Crystal	Symmetry	Functional	Result	experiment
Ba2SmInSe5	No. 36	r2SCAN+rVV10	G 22.5 GPa; elastic modulus (E) 56.9 GPa; Poisson's ratio ν 0.26; density 5.73 g/cm3; K 39.1 GPa; universal anisotropy factor A_U 0.57	-
CeAuAl	No. 62	r²SCAN	G 30.6 GPa; elastic modulus (E) 81.0 GPa; Poisson's ratio ν 0.32; density 8.98 g/cm3; K 76.0 GPa; universal anisotropy factor A_U 0.62	-
ThMn3Al2	No. 191	r²SCAN	G 59 GPa; elastic modulus (E) 141 GPa	-
CaRhO3	No. 11	r²SCAN	G 76.0 GPa; elastic modulus (E) 197 GPa; Poisson's ratio ν 0.29; density 5.69 g/cm3; K 156 GPa; universal anisotropy factor A_U 0.59	-
Y2AgZn4Al3	No. 115	r²SCAN	G 40.9 GPa; elastic modulus (E) 106 GPa; Poisson's ratio ν 0.29; density 5.61 g/cm3; K 84.7 GPa; universal anisotropy factor A_U 0.14	-
Ca3Zn3Ga2	No. 63	r²SCAN	G 29.4 GPa; elastic modulus (E) 73.2 GPa; Poisson's ratio ν 0.24; density 4.28 g/cm3; K 47.6 GPa; universal anisotropy factor A_U 0.17	-
Zr3Ti2Cu3	No. 71	r²SCAN	G 33.7 GPa; elastic modulus (E) 92.5 GPa; Poisson's ratio ν 0.37; density 6.71 g/cm3; K 118 GPa; universal anisotropy factor A_U 0.71	-
Y3Ir8B6	Fmmm	r²SCAN	G 129 GPa; elastic modulus (E) 327 GPa; Poisson's ratio ν 0.27; density 13.5 g/cm3; K 239 GPa; universal anisotropy factor A_U 0.12	-
V8Au	No. 139	r²SCAN	G 65.3 GPa; elastic modulus (E) 177 GPa; Poisson's ratio ν 0.35; density 8.17 g/cm3; K 198 GPa; universal anisotropy factor A_U 0.00	-
calcium pyrotantalate	No. 12	r²SCAN	G 32.3 GPa; elastic modulus (E) 87.3 GPa; Poisson's ratio ν 0.35; density 5.22 g/cm3; K 90.6 GPa; universal anisotropy factor A_U 1.5	-
Ho3ReO7	No. 20	r²SCAN	G 84.0 GPa; elastic modulus (E) 215 GPa; Poisson's ratio ν 0.28; density 9.25 g/cm3; K 158 GPa; universal anisotropy factor A_U 0.22	-
Hf4AuInN2	No. 187	r²SCAN	G 96.6 GPa; elastic modulus (E) 244 GPa; Poisson's ratio ν 0.26; density 13.4 g/cm3; K 171 GPa; universal anisotropy factor A_U 0.02	-
YPtSi2	No. 63	r²SCAN	G 54.3 GPa; elastic modulus (E) 144 GPa; Poisson's ratio ν 0.32; density 7.82 g/cm3; K 134 GPa; universal anisotropy factor A_U 0.49	-
Ba2CdSe3	No. 62	r2SCAN+rVV10	G 22 GPa; elastic modulus (E) 57 GPa	-
ordered Hf0.5Zr0.5Ni2Ga	No. 187	r²SCAN	G 73.3 GPa; elastic modulus (E) 192 GPa; Poisson's ratio ν 0.31; density 9.38 g/cm3; K 169 GPa; universal anisotropy factor A_U 0.09	-
ScTi2VN2	Amm2	r²SCAN	G 119 GPa; elastic modulus (E) 296 GPa	-
Mo3Al2C	P4132	r²SCAN	G 90.5 GPa; elastic modulus (E) 240 GPa; Poisson's ratio ν 0.33; density 7.30 g/cm3; K 232 GPa; universal anisotropy factor A_U 0.44	bulk modulus 221 GPa (β-Mn type, polycrystal, 298 K, Birch equation of state fit, B0' = 2.3, high-pressure synchrotron XRD)
YNiRu2B	No. 123	r²SCAN	G 98.2 GPa; elastic modulus (E) 251 GPa; Poisson's ratio ν 0.28; density 8.62 g/cm3; K 189 GPa; universal anisotropy factor A_U 0.33	-
scheelite-type barium molybdate	-	r2SCAN+U+rVV10	G 27 GPa; elastic modulus (E) 71 GPa	-
B2 TmMg	-	r²SCAN	G 27.7 GPa; elastic modulus (E) 69.3 GPa; Poisson's ratio ν 0.25; density 6.10 g/cm3; K 46.8 GPa; universal anisotropy factor A_U 3.2	-
Fe4Zn	No. 69	r²SCAN	G 62.1 GPa; elastic modulus (E) 164 GPa; Poisson's ratio ν 0.32; density 7.94 g/cm3; K 152 GPa; universal anisotropy factor A_U 2.2	-
Ti2Ta3Mo4	No. 164	r²SCAN	G 56.0 GPa; elastic modulus (E) 154 GPa; Poisson's ratio ν 0.37; density 11.4 g/cm3; K 201 GPa; universal anisotropy factor A_U 0.90	-
NbCoPb	F-43m	r²SCAN	G 68 GPa; elastic modulus (E) 177 GPa	-
D019 Co3Pt	-	r²SCAN	G 97 GPa; elastic modulus (E) 255 GPa	-
half-Heusler zirconium nickel tin	-	r²SCAN	G 81 GPa; elastic modulus (E) 202 GPa	shear modulus 85 GPa (half-Heusler, isotropic polycrystal, printed as c44, RUS), Young's modulus 187.7 GPa (half-Heusler, polycrystal, hot-pressed, RUS)
ZnCo3Fe8O16	No. 115	r²SCAN	G 69 GPa; elastic modulus (E) 184 GPa	-
TiTaNb2Mo	P21/m	r²SCAN	G 62.1 GPa; elastic modulus (E) 167 GPa; Poisson's ratio ν 0.35; density 9.85 g/cm3; K 184 GPa; universal anisotropy factor A_U 0.14	-
Nd3RuO7	No. 38	r²SCAN	G 62.3 GPa; elastic modulus (E) 159 GPa; Poisson's ratio ν 0.27; density 6.97 g/cm3; K 97.3 GPa; universal anisotropy factor A_U 1.4	-
TaWSi4	No. 129	r²SCAN	G 184 GPa; elastic modulus (E) 428 GPa	-
LaBS3	No. 12	r²SCAN	G 19.5 GPa; elastic modulus (E) 53.0 GPa; Poisson's ratio ν 0.36; density 4.15 g/cm3; K 59.4 GPa; universal anisotropy factor A_U 10	-
ordered BaHf0.75Ti0.25O3	No. 38	r²SCAN	G 103 GPa; elastic modulus (E) 253 GPa; Poisson's ratio ν 0.23; density 7.72 g/cm3; K 157 GPa; universal anisotropy factor A_U 0.01	-
AgPtAsS2	No. 36	r²SCAN	G 24.8 GPa; elastic modulus (E) 68.9 GPa; Poisson's ratio ν 0.39; density 7.57 g/cm3; K 102 GPa; universal anisotropy factor A_U 6.1	-